Computed values

Cr₃Co₃B₄ (Amm2) by r2SCAN meta-GGA => Fermi-level DOS projected onto Cr 3d orbitals (per eV per Cr atom) 0.79, Fermi-level DOS projected onto Co 3d orbitals (per eV per Co atom) 0.83, Fermi-level DOS projected onto B 2p orbitals (per eV per B atom) 0.12
LaMg₄Zn₂ (Cmmm) by r2SCAN meta-GGA => Fermi-level DOS projected onto La 5d orbitals (per eV per La atom) 1.64, Fermi-level DOS projected onto La 4f orbitals (per eV per La atom) 0.11, Fermi-level DOS projected onto Zn 3d orbitals (per eV per Zn atom) 0.009
Sc2MgN (Cmcm) by r2SCAN meta-GGA => Fermi-level DOS projected onto Sc 3d orbitals (per eV per Sc atom) 0.97, Fermi-level DOS projected onto N 2p orbitals (per eV per N atom) 0.041
BaPd4P2 (Cmmm) by r2SCAN meta-GGA => Fermi-level DOS projected onto Ba 5d orbitals (per eV per Ba atom) 0.36, Fermi-level DOS projected onto Pd 4d orbitals (per eV per Pd atom) 0.51, Fermi-level DOS projected onto P 3p orbitals (per eV per P atom) 0.72
MgZrNi (Cmcm) by r2SCAN meta-GGA => Fermi-level DOS projected onto Zr 4d orbitals (per eV per Zr atom) 0.73, Fermi-level DOS projected onto Ni 3d orbitals (per eV per Ni atom) 0.24
Chevrel-phase NdMo₆S₈ by r2SCAN meta-GGA => Fermi-level DOS projected onto Nd 5d orbitals (per eV per Nd atom) 0.15, Fermi-level DOS projected onto Mo 4d orbitals (per eV per Mo atom) 0.68, Fermi-level DOS projected onto S 3p orbitals (per eV per S atom) 0.18
Ba₃In₃Al (C2/m) by r2SCAN meta-GGA => Fermi-level DOS projected onto Ba 5d orbitals (per eV per Ba atom) 0.47, Fermi-level DOS projected onto In 5s orbitals (per eV per In atom) 0.025, Fermi-level DOS projected onto In 5p orbitals (per eV per In atom) 0.56, Fermi-level DOS projected onto Al 3p orbitals (per eV per Al atom) 0.24
Au₄GaSn (Cmc2₁) by r2SCAN meta-GGA => Fermi-level DOS projected onto Au 5d orbitals (per eV per Au atom) 0.094, Fermi-level DOS projected onto Ga 4s orbitals (per eV per Ga atom) 0.15, Fermi-level DOS projected onto Ga 4p orbitals (per eV per Ga atom) 0.36, Fermi-level DOS projected onto Sn 5s orbitals (per eV per Sn atom) 0.11, Fermi-level DOS projected onto Sn 5p orbitals (per eV per Sn atom) 0.47